| formula | space group | case | functional | remark | result |
|---|---|---|---|---|---|
| Mo2 O8 Si1 | P2/c | (010)-oriented surface | r²SCAN | - | γ_surf 0.22 J/m2 |
| TmV6Sn6 | P6/mmm | - | r²SCAN | - | real permittivity ε′ at 633 nm 2.7; imaginary relative permittivity (2nk) at 633 nm 17 |
| Cl2 Cr1 F2 K1 | P4/mmm | - | r²SCAN | not the ground state | calculated density 2.794 g/cc; avg. NN distance rNN 2.274 Å; a-axis length 3.857 Å; unit cell dimension c 7.990 Å; ⟨dNN⟩ (Cr site, 4-fold coordination) 1.929 Å |
| Ag2ZrCl6 | R-3 | +2% biaxial strain in the (0001) plane | PET-MAD-S 1.6+D3(BJ) (machine-learned potential) | - | lowest zone-center optical phonon frequency (negative if imaginary) 41.44 cm⁻¹ |
| film of tungsten ditelluride (001) on bismuth indate (010) | - | - | r²SCAN+rVV10 with HSE06 band edges | this method failed a lab check: a barrier's change between two metals on one substrate | n-type Schottky barrier height 1.78 eV; p-type Schottky barrier height 2.06 eV |
| intermetallic ReIr5 | Cmmm | -1.5% biaxial strain parallel to (001) | LDA | - | N(E) within ~0.2 eV of EF 0.766 states/eV per atom; strain-induced change in total energy 13.73 meV/atom; half-trace of the in-plane stress tensor (compression negative) -10.89 GPa |
| intermetallic CaZn4 | I4/mmm | - | r²SCAN | - | maximum ρλ over the transport axes 12.8 ×10⁻¹⁶ Ω m² |
| intermetallic Fe3InSn2 | P6/mmm | - | r²SCAN | - | rigidity modulus 59 GPa; Young's modulus of elasticity 148 GPa |
| B1 Mo1 O4 | I-4 | - | r²SCAN | - | E_form -2.11 eV per atom |
| lead lanthanum copper oxide (Pb2LaCu3O7) | Pmmm | - | r²SCAN | - | E_form -1.36 eV per atom |
| strontium chloride (111) deposited on silicon carbide (110) (F-43m) | - | - | r²SCAN+rVV10 with HSE06 band edges | - | VBO (SrCl2 relative to SiC) -2.17 eV; CBO (SrCl2 relative to SiC) 2.25 eV |
| nickel copper antimonide (Ni9CuSb2) | P4/mmm | - | r²SCAN | - | rigidity modulus 85.2 GPa; Young's modulus of elasticity 222 GPa; Poisson's ratio 0.31; calculated density 9.67 g/cc; hydrostatic bulk modulus 190 GPa; universal elastic anisotropy index 0.32 |
| MnSnGeO6 | P-31c | - | r²SCAN+U | - | calculated density 6.25 g/cc; E_hull (compound itself excluded from the hull) 15 meV/atom |
| strontium calcium tin oxide (Sr2CaSnO) | P4/mmm | - | r²SCAN+rVV10 | - | ratio of absorption cross-section to particle volume for a small sphere suspended in water at wavelengths of 400 to 700 nm 12 μm²/μm³; ratio of absorption cross-section to particle volume for a small sphere suspended in water at wavelengths of 700 to 1350 nm 4.4 μm²/μm³ |
| intermetallic PdPtCuGa | F-43m | - | r²SCAN | - | number of electrons in occupied 4d states per Pd atom 9.4; mean energy of the filled palladium 4d states measured from the Fermi level -3.46 eV; number of electrons in occupied 5d states per Pt atom 9.1; mean energy of the filled platinum 5d states measured from the Fermi level -3.74 eV; number of electrons in occupied 3d states per Cu atom 9.8; mean energy of the filled copper 3d states measured from the Fermi level -2.66 eV |
| TmAu2 | I4/mmm | (001) surface, ending in Au over Tm | r²SCAN | - | E_vac − EF 4.71 eV |
| B2 La3 N3 | P2/m | - | Boltzmann equation in r²SCAN | without scattering by electrons; metallic, and in good metals electrons carry most of the heat; the lattice part leaves out scattering by electrons, so may be too high | κph anisotropy ratio (max/min, 300 K, r2SCAN-BTE) 1.40; lattice thermal conductivity along the least conductive direction at 300 K (BTE, r2SCAN) 3.88 W m⁻¹ K⁻¹; orientationally averaged κ_lat at 300 K from r2SCAN 4.84 W m⁻¹ K⁻¹ |
| ZrV3Ru4 | P4/mmm | - | AM05 | doubtful: it includes the strain energy of another functional's geometry | E_form -0.23 eV per atom |
| K3USb3Se8 | R-3m | - | r²SCAN+rVV10 | - | electron effective mass 1.60 mₑ |
| Pt3Te4/6H-SiC(000-1) stack | - | - | r²SCAN | - | specific interface energy γi 0.80 J/m2 |
| tetragonal SrSnO3 | - | N(O), at (0, 0, 0.25), Wyckoff 4a | r²SCAN with HSE06 band edges | - | charge-state transition level (2+/3+) referenced to the VBM 0.92 eV; charge-state transition level (2+/3+) under the CBM 2.56 eV; charge-state transition level (1+/2+) referenced to the VBM 1.07 eV; charge-state transition level (1+/2+) under the CBM 2.41 eV; charge-state transition level (0/1+) under the CBM 2.13 eV; charge-state transition level (1-/0) referenced to the VBM 2.32 eV |
| rubidium actinium protactinium telluride (Rb2AcPaTe4) | P2/m | - | r²SCAN+rVV10 | - | unsigned on-site spin magnetic moment (Pa, w/ SOC) 1.46 μB |
| Dy3Rh7Si4 | C2/m | - | r²SCAN | - | calculated density 9.76 g/cc; E_hull (compound itself excluded from the hull) 31 meV/atom; density of states at the Fermi energy 0.36 per eV per atom |
| intermetallic MnCo5Ga6 | Immm | - | r²SCAN | - | minimum cobalt–gallium bond distance d_min 2.44 Å; minimum manganese–gallium bond distance d_min 2.56 Å |